Calculations on Ta2NiSe7 (tantalum nickel selenide) (C2/m) with r2SCAN+rVV10 yield an energy above the ground-state hull of 10 meV/atom, an E_coh of 4.75 eV per atom, an electronic density of states at the Fermi level N(E_F) of 0.12 per eV per atom, an unrenormalized Sommerfeld coefficient γ_0 of 2.7 mJ/(mol K²), a volumetric mass density of 7.48 g cm⁻³ and a formation energy E_f calculated with spin–orbit coupling (SOC) of -0.694 eV per atom.